Compound	Space group	Theory	Result
Ba₃Fe₃Ge₂TaO₁₄	#150	HSE06 hybrid DFT	unit cell volume (Z = 1) 344.5 Å³
HfTi₂PbO₆	#123	r2SCAN meta-GGA	unit cell volume 115.2 Å³; number of formula units Z 1; volume per atom 11.52 Å³
Bi₂La₄PN₂	#12	r2SCAN+rVV10	unit cell volume (18 atoms) 536.2 Å³
B2 IrAl	Pm-3m	PET-OMat-S (machine-learned potential)	unit cell volume (2 atoms) 27.39 Å³; volume per atom 13.69 Å³